Simulation summary

We ran r2SCAN+rVV10 on BiCdI (P21/m) and found that its unit cell volume is 214.0 Å³, its number of formula units Z is 2 and its volume per atom is 35.67 Å³.
When InV₃ (P4/mmm, no. 123) is calculated with r2SCAN+SOC, the unit cell volume (Z = 1) is 60.57 Å³.
When O₇Pb₃Ti₂ (I4/mmm, no. 139) is calculated with r²SCAN, the unit cell volume (24 atoms) is 319.2 Å³.
When Np₄Te₅ (I4/m, no. 87) is calculated with r²SCAN, the unit cell volume (18 atoms) is 630.0 Å³ and the volume per atom is 35.00 Å³.
We ran r²SCAN on Li₁₁N₃₆Zr₂₄ (Pmmm, no. 47) and found that its unit cell volume (71 atoms) is 844.2 Å³.
We ran PBEsol on AgH₆RhZn (F4̄3m, no. 216) and found that its unit cell volume (Z = 4) is 285.9 Å³.
We ran PBE on Sr4In2PN (Amm2) and found that its unit cell volume is 488.2 Å³ and its number of formula units Z is 2.
When MnReS₄ (P1̄, no. 2) is calculated with PET-OMat-S+D3(BJ) (machine-learned potential), the unit cell volume is 200.6 Å³ and the number of atoms in the cell is 12.
We ran PET-OMAD-S (machine-learned potential) on Al2PAs (Ima2) and found that its unit cell volume is 692.2 Å³ and its number of atoms in the cell is 32.
When polydymite (Ni₃S₄) is calculated with PBE, the unit cell volume (Z = 8) is 846.2 Å³ and the volume per atom is 15.11 Å³.
When Mg₁₂S₁₁Te (P2₁/m, no. 11) is calculated with r²SCAN, the unit cell volume (48 atoms) is 879.8 Å³ and the volume per atom is 18.33 Å³.
We ran PBE on ordered Si₀.₅Ge₀.₅ (C2/c, no. 15) and found that its unit cell volume is 353.8 Å³ and its number of atoms in the cell is 16.
We ran LDA on ilmenite-type LiNbO₃ and found that its unit cell volume (hexagonal axes, 30 atoms) is 318.1 Å³.
We ran r²SCAN on ordered Mo₃As₀.₇₅P₀.₂₅ (Fm3̄, no. 202) and found that its unit cell volume is 953.7 Å³ and its number of atoms in the cell is 64.
We ran HSE06 on MgZn2Te3 (P3m1) and found that its unit cell volume is 183.3 Å³, its number of formula units Z is 1 and its volume per atom is 30.55 Å³.
We ran PW91 on Mg3ZnO4 (P-6m2) and found that its unit cell volume is 91.40 Å³, its number of atoms in the cell is 8 and its volume per atom is 11.42 Å³.
When Hf3TiC3N (Amm2) is calculated with BEEF-vdW, the unit cell volume is 189.0 Å³ and the number of atoms in the cell is 16.
We ran PET-OMAD-S (machine-learned potential) on IrRh₄ (I4/m, no. 87) and found that its unit cell volume (10 atoms) is 135.9 Å³.
We ran PET-OMat-S (machine-learned potential) on SnPb3 (P3m1) and found that its unit cell volume (Z = 1) is 167.5 Å³.
When HfO₆TiV (P4₂nm, no. 102) is calculated with r2SCAN+U, the unit cell volume is 196.6 Å³, the number of atoms in the cell is 18 and the volume per atom is 10.92 Å³.
When Hf2SnO6 (Pbcn) is calculated with r2SCAN+rVV10, the unit cell volume is 433.8 Å³ and the number of formula units Z is 4.
When Sr2MoO4 (Fmmm) is calculated with MACE-MPA-0 (machine-learned potential), the unit cell volume (Z = 4) is 414.0 Å³ and the volume per atom is 14.79 Å³.
We ran r²SCAN on ordered Hf₀.₅Zr₀.₅O₂ (Pmmn, no. 59) and found that its unit cell volume is 133.4 Å³ and its number of atoms in the cell is 12.
We ran r²SCAN on LaYCrO6 (P4/nmm) and found that its unit cell volume (18 atoms) is 290.9 Å³.